DFT-PBE predicts that trigonal GeSi$_2$ (P3m1) has a cell volume of 258.0 Å³ and a number of formula units Z of 4.

DFT-r2SCAN predicts that orthorhombic Al$_7$CoTi$_2$W$_2$ (Imm2) has a cell volume (24 atoms) of 352.8 Å³.

DFT (LDA) gives tetragonal AsIn$_6$P$_5$ (P-4m2) a cell volume (12 atoms) of 302.9 Å³.

r2SCAN+rVV10 gives orthorhombic Sc$_4$Si$_3$Te (Cmcm) a cell volume (Z = 4) of 634.6 Å³.

r2SCAN+U predicts that monoclinic manganese(II) chromate (P2$_1$/c) has a cell volume (Z = 2) of 112.4 Å³.

PET-OMat-S (machine-learned potential) gives monoclinic Bi$_2$In$_2$Ni$_3$ (C2/m) a cell volume of 274.4 Å³ and a number of atoms in the cell of 14.

r2SCAN+rVV10 predicts that triclinic AsBrCl$_7$ (P-1) has a cell volume (Z = 2) of 519.3 Å³.

DFT-HSE06 predicts that orthorhombic Co$_4$Fe$_5$Si$_3$ (Imm2) has a cell volume of 272.6 Å³, a number of formula units Z of 2 and a volume per atom of 11.36 Å³.

PET-OMAD-S (machine-learned potential) gives orthorhombic Al$_2$LaSiZn (Fmm2) a cell volume of 374.6 Å³, a number of formula units Z of 4 and a volume per atom of 18.73 Å³.

sX-LDA gives cubic Li$_2$SnZn (F-43m) a cell volume of 269.4 Å³, a number of atoms in the cell of 16 and a volume per atom of 16.84 Å³.

PET-OMat-S (machine-learned potential) predicts that Ca3Cd2P4 (C2/m) has a cell volume of 407.2 Å³, a number of atoms in the cell of 18 and a volume per atom of 22.62 Å³.

r2SCAN+D4 gives ordered scheelite-type bismuth iron molybdate a cell volume of 984.2 Å³ and a number of atoms in the cell of 72.